Calculated properties

| Formula | Space group | measured | Theory | C_v(50 K) [J/(mol K)] | C_v(100 K) [J/(mol K)] | C_v(200 K) [J/(mol K)] | C_v(298 K) [J/(mol K)] | C_v(600 K) [J/(mol K)] | C_v(1000 K) [J/(mol K)] |
|---|---|---|---|---|---|---|---|---|---|
| NaLi2LaP2 | P-3m1 | - | DFT (r2SCAN) | 26.4 | 71.4 | 117.6 | 133.2 | 145.2 | 148.2 |
| CaAg2GaF8 | P2/m | - | DFT (r2SCAN) | 72 | 145 | 229 | 263 | 289 | 295 |
| MgO | R-3m | MgO (Fm-3m): heat capacity = 38.78 J/(mol K) | DFT (r2SCAN) | 1.0 | 8.4 | 27.0 | 36.8 | 46.0 | 48.4 |
| Li7UO6 | R3 | - | r2SCAN+U | 21 | 78 | 195 | 259 | 322 | 339 |
| ordered Sr0.5Ca0.5P | P-62m | - | r2SCAN+rVV10 | 11.0 | 28.4 | 42.0 | 46.0 | 48.8 | 49.6 |
| Sr2CuCrO3S | P4/nmm | - | DFT (r2SCAN) | 39.2 | 92.8 | 147.2 | 170.4 | 191.2 | 196.0 |
| BaCaSc2F10 | I4/mmm | - | DFT (r2SCAN) | 46 | 134 | 251 | 297 | 335 | 344 |
| sillimanite (Al2SiO5) | - | heat capacity = 124.53 J/(mol K) (sillimanite, 298.15 K) | DFT (r2SCAN) | 7.2 | 32.0 | 85.6 | 122.4 | 171.2 | 188.0 |
| 1T-Gd2CCl2 | - | - | r2SCAN+rVV10 | 32.5 | 72.5 | 103.5 | 113.5 | 121.5 | 123.5 |
| Al2SnO4 | Ama2 | - | DFT (r2SCAN) | 21.7 | 50.4 | 94.5 | 122.5 | 156.8 | 167.3 |
| alpha-AgF2 | - | - | DFT (r2SCAN) | 19.5 | 39.6 | 59.4 | 66.9 | 72.6 | 74.1 |
| MnOF2 | P21/c | - | r2SCAN+U | 19.2 | 46.0 | 74.0 | 84.8 | 94.4 | 97.6 |